Simulation summary

PET-OMat-S (machine-learned potential) run on hexagonal SrMg3Cu2 intermetallic [P6/mmm] finished: volume of the conventional unit cell = 133.9 Å³, number of formula units Z = 1
PBEsol run on tetragonal ZrZnGa2 intermetallic [P4/mmm] finished: cell volume (4 atoms) = 64.76 Å³, volume per atom = 16.19 Å³
SevenNet-0 (machine-learned potential) run on orthorhombic BiInSe3 (bismuth indium selenide) [Pnma] finished: conventional cell volume (20 atoms) = 596.8 Å³, volume per atom = 29.84 Å³
PET-OMat-S (machine-learned potential) run on monoclinic WNbMo2 intermetallic [C2/m] finished: conventional cell volume = 131.4 Å³, number of atoms in the cell = 8
PBEsol run on orthorhombic Sc2TaCo intermetallic [Imm2] finished: conventional cell volume = 140.8 Å³, number of atoms in the cell = 8
HSE06 run on rhombohedral Li15CuAl16O32 (lithium copper aluminum oxide) [R-3m] finished: volume of the unit cell (hexagonal axes, 192 atoms) = 1551 Å³
r2SCAN run on orthorhombic HfTi2Os3Al6 intermetallic [Imm2] finished: volume of the conventional unit cell = 355.7 Å³, number of atoms in the cell = 24, volume per atom = 14.82 Å³
Hartree-Fock run on rhombohedral HgMg4STe4 [R3m] finished: volume of the unit cell (hexagonal axes, 30 atoms) = 1006 Å³
r2SCAN run on hexagonal-diamond Ge [P63/mmc] finished: cell volume V = 91.50 Å³, number of atoms in the cell = 4
MACE-MPA-0+D3(BJ) (machine-learned potential) run on orthorhombic Si2GeO6 [C222] finished: unit cell volume = 263.6 Å³, number of formula units Z = 2, volume per atom = 14.64 Å³
HSE06 run on rhombohedral K2SnMo2O8 (potassium tin molybdenum oxide) [R3m] finished: cell volume (hexagonal axes) = 661.4 Å³, number of atoms in the cell = 39
SCAN+rVV10 run on monoclinic Bi2TeSe2 [Cm] finished: volume of the conventional unit cell (Z = 4) = 623.5 Å³, volume per atom = 31.17 Å³
r²SCAN+rVV10 run on rhombohedral Al2Ba3Si2H2 [R-3m] finished: unit cell volume (hexagonal axes) = 674.7 Å³, number of atoms in the cell = 27
r2SCAN run on monoclinic YInSe3 (yttrium indium selenide) [P21/m] finished: volume of the unit cell = 310.0 Å³, number of formula units Z = 2, volume per atom = 31.00 Å³
r2SCAN run on LiNi8Ga3O16 [C2] finished: cell volume V (56 atoms) = 543.8 Å³, volume per atom = 9.710 Å³
PET-MAD-S 1.6 (machine-learned potential) run on HfPdIn2 [P4/mmm] finished: cell volume (4 atoms) = 77.38 Å³